First-principles data

Crystal & Symmetry & Theory & Result \\
\hline
Mg$_2$TiAlB$_8$ & Pmmm & r²SCAN & cell volume 107.6 Å³; number of formula units Z 1; volume per atom 8.970 Å³ \\
CaGa$_2$AsPO$_7$ & R3 & r²SCAN & unit-cell volume (hexagonal axes) 540.8 Å³; number of formula units Z 3 \\
BaF$_3$ & Pmmn & r²SCAN & cell volume (8 atoms) 133.4 Å³ \\
Al$_6$PAs$_4$Sb & P3m1 & LDA & unit-cell volume (Z = 1) 278.1 Å³; volume per atom 23.18 Å³ \\
MgLaCuP2 & P3m1 & LDA & conventional cell volume (Z = 1) 97.73 Å³ \\
SnGeTe$_2$ & Pmn2$_1$ & rVV10 & volume of the unit cell 255.7 Å³; number of formula units Z 2; volume per atom 31.97 Å³ \\
Cr$_3$Rh & Pm$\bar{3}$m & GGA-PBEsol & volume of the conventional unit cell (4 atoms) 47.79 Å³ \\
fluorite-type LuH2 & Fm-3m & rMS-RPBEl & cell volume V (Z = 4) 125.7 Å³ \\
ilmenite sodium bismuthate & - & LAK & unit-cell volume (hexagonal axes, 30 atoms) 430.8 Å³ \\
Mg$_3$BiN & Pm$\bar{3}$m & r²SCAN+rVV10 & volume of the conventional unit cell 84.25 Å³; number of formula units Z 1 \\
In$_2$C & P$\bar{3}$ & r²SCAN & unit cell volume 895.4 Å³; number of formula units Z 14 \\
Zn$_3$InAlO$_6$ & R3m & r²SCAN & unit cell volume (hexagonal axes) 377.3 Å³; number of formula units Z 3; volume per atom 11.43 Å³ \\
BiNbO$_4$ (bismuth niobate) & Cmmm & GGA-PBEsol & unit cell volume 167.5 Å³; number of formula units Z 2; volume per atom 13.96 Å³ \\
TaNb6Zn & Pm-3 & r²SCAN & unit cell volume 142.0 Å³; number of atoms in the cell 8 \\
Cs$_2$SiCl$_6$ & Fm$\bar{3}$m & r²SCAN & unit-cell volume 1086 Å³; number of atoms in the cell 36 \\
CaPt$_2$GaSi & P4/nmm & r²SCAN & volume of the unit cell (Z = 2) 179.5 Å³; volume per atom 17.95 Å³ \\
LaCu$_2$BS$_4$ & P3$_1$21 & r²SCAN & cell volume V 426.0 Å³; number of atoms in the cell 24 \\
SrRh2O6 & P-31m & r²SCAN & volume of the unit cell (Z = 1) 124.7 Å³ \\
CoSn & Pm$\bar{3}$m & LDA & volume of the conventional unit cell (2 atoms) 29.07 Å³; volume per atom 14.53 Å³ \\
In$_3$AsP$_2$ & P4mm & PET-OMAD-S (machine-learned potential) & conventional cell volume (6 atoms) 129.9 Å³ \\
Nb$_2$PdSe$_4$ & C2/m & r²SCAN & cell volume 281.1 Å³; number of atoms in the cell 14 \\
Sb$_3$Se$_2$ & C2/m & r²SCAN+rVV10 & unit cell volume 577.6 Å³; number of formula units Z 4 \\
TiWSeS & P3m1 & GGA-PBEsol & conventional cell volume 60.45 Å³; number of atoms in the cell 4 \\
Ba$_3$MgRe$_2$O$_9$ & P$\bar{3}$m1 & r²SCAN & cell volume (Z = 1) 197.8 Å³ \\
YPt3Ge & P4mm & r²SCAN & volume of the conventional unit cell (5 atoms) 93.20 Å³ \\
HfNb3C3Si & R3m & MACE-MPA-0 (machine-learned potential) & cell volume V (hexagonal axes) 313.7 Å³; number of formula units Z 3; volume per atom 13.07 Å³ \\
BiMgSe$_2$I & C2/m & r²SCAN+rVV10 & cell volume (20 atoms) 559.6 Å³; volume per atom 27.98 Å³ \\
Li$_2$MgSi & F$\bar{4}$3m & HSE06 & cell volume V (Z = 4) 254.9 Å³ \\
CrHfF6 & I4/mmm & r²SCAN+U & volume of the conventional unit cell 276.6 Å³; number of formula units Z 2 \\
LiBiO$_3$ (lithium bismuthate) & R$\bar{3}$c & GGA-PBEsol & conventional cell volume (hexagonal axes) 359.8 Å³; number of atoms in the cell 30; volume per atom 11.99 Å³ \\
In$_2$PAs & P$\bar{4}$m2 & GGA-PBEsol & unit cell volume 107.1 Å³; number of formula units Z 1 \\
RhPt3 & Pm-3m & TM & cell volume V (Z = 1) 58.86 Å³ \\